DFT results

Compound; Symmetry; System; Method; Work function Φ [eV]
lutetium zirconium antimonide LuZrSb; I4/mmm; (101) face, terminated by Sb over Zr; DFT-r2SCAN; 4.25
calcium nickel silicide CaNi₄Si₄; I4/m; (310) face, treated as non-magnetic; DFT-r2SCAN; 4.15
Ba2IrO4; I4/mmm; (100) surface, 10.0 Å film; DFT-r2SCAN; 3.17
intermetallic Sr₄Ag(001); I4/m; film 4.0 angstroms in thickness; DFT-PBEsol; 2.73